Pt4YLaGe4 (space group P4mm)
functional: r2SCAN
unit cell volume: 189.6 Å³
number of atoms in the cell: 10

VTi3C2Si2 (space group P3m1)
functional: HSE06
unit cell volume: 97.62 Å³
number of atoms in the cell: 8